{"formula": "face-centered cubic silver", "xc": "DFT-PBE", "volume of the unit cell [Å³]": 71.44, "number of atoms in the cell": 4}
{"formula": "hexagonal niobium disilicide", "xc": "DFT-PBEsol", "volume of the conventional unit cell (Z = 3) [Å³]": 129.4}
{"formula": "rocksalt lithium fluoride", "xc": "PET-OMAD-S+D3(BJ) (machine-learned potential)", "cell volume V (8 atoms) [Å³]": 61.79, "volume per atom [Å³]": 7.724}
{"formula": "Zr₆RuSe", "sg": "P1̄", "xc": "hybrid DFT (HSE06)", "cell volume [Å³]": 173.3, "number of formula units Z": 1}
{"formula": "MgCd₂O₃", "sg": "Cm", "xc": "DFT (r2SCAN)", "cell volume V [Å³]": 355.6, "number of atoms in the cell": 24}
{"formula": "CaIrGa", "sg": "Pnma", "xc": "DFT (r2SCAN)", "cell volume [Å³]": 230.2, "number of formula units Z": 4}
{"formula": "Cd₅ZnS₃Se₃", "sg": "P3m1", "xc": "revPBE", "unit-cell volume [Å³]": 327.5, "number of formula units Z": 1}
{"formula": "BaTiTe₃", "sg": "P6₃/mmc", "xc": "WC", "unit cell volume [Å³]": 309.9, "number of formula units Z": 2}
{"formula": "Ti₃VC₄", "sg": "Cmmm", "xc": "GFN1-xTB (tight binding)", "cell volume [Å³]": 149.4, "number of atoms in the cell": 16}
{"formula": "Bi₄S₃Te₃", "sg": "R3m", "xc": "rev-vdW-DF2", "volume of the conventional unit cell (hexagonal axes) [Å³]": 901.9, "number of formula units Z": 3}
{"formula": "Ta₅Mn₂", "sg": "C2/m", "xc": "MACE-MPA-0 (machine-learned potential)", "conventional cell volume (14 atoms) [Å³]": 223.3}
{"formula": "GeBiSbTe₄", "sg": "I4̄m2", "xc": "MACE-MPA-0 (machine-learned potential)", "cell volume V (14 atoms) [Å³]": 464.8, "volume per atom [Å³]": 33.20}
{"formula": "Ca5Au4Al", "sg": "P4/mmm", "xc": "DFT (r2SCAN)", "volume of the conventional unit cell (10 atoms) [Å³]": 239.7}
{"formula": "ZnGa₂STe₂Se", "sg": "P1", "xc": "DFT (r2SCAN)", "cell volume V (Z = 1) [Å³]": 187.4}
{"formula": "TiNbSi₄", "sg": "Amm2", "xc": "SevenNet-0 (machine-learned potential)", "cell volume [Å³]": 178.0, "number of formula units Z": 2}
{"formula": "Co₂NiO₃", "sg": "P3̄m1", "xc": "SevenNet-l3i5 (machine-learned potential)", "remark": "not the ground state; doubtful: it relaxed to a cell whose proportions differ from the given one's by over 8%", "unit-cell volume [Å³]": 58.13, "number of formula units Z": 1}
{"formula": "RuAg2O2F4", "sg": "C2/m", "xc": "PET-OMat-S (machine-learned potential)", "remark": "doubtful: it relaxed to a cell whose proportions differ from the given one's by over 8%", "unit cell volume (Z = 2) [Å³]": 334.4}
{"formula": "LaAu", "sg": "Cmcm", "xc": "DFT (r2SCAN)", "unit-cell volume (8 atoms) [Å³]": 221.8}
{"formula": "C15 TaV₂", "xc": "PET-OMAD-S (machine-learned potential)", "cell volume V (24 atoms) [Å³]": 350.1, "volume per atom [Å³]": 14.59}
{"formula": "K₂BrCl", "sg": "P4/mmm", "xc": "r2SCAN+D4", "unit cell volume [Å³]": 115.1, "number of formula units Z": 1}
{"formula": "ThBi2", "sg": "P4/nmm", "xc": "DFT-PBE", "cell volume V [Å³]": 194.6, "number of atoms in the cell": 6}
{"formula": "FeNiSi₄", "sg": "R3̄m", "xc": "DFT (r2SCAN)", "cell volume (hexagonal axes, Z = 3) [Å³]": 229.3}
{"formula": "CaO₆Br₂", "sg": "C2/c", "xc": "TM", "conventional cell volume [Å³]": 529.5, "number of formula units Z": 4}
{"formula": "BaY₂Te₄", "sg": "Pnma", "xc": "r2SCAN+rVV10", "volume of the unit cell (28 atoms) [Å³]": 992.9}